First-principles data

C4H6N8S2 (P2_1/c), N-site vacancy, Wyckoff 4e, x = 0.07, y = 0.72, z = 0.49 | r²SCAN+rVV10 with HSE06 band edges (remark: further charges may be stable) | relaxation energy E_rel (hole capture, initial charge -1): 0.98 eV | mean phonon energy ħω for hole capture at q = -1: 67 meV | emission linewidth at 300 K for hole capture by the -1 charge state: 0.65 eV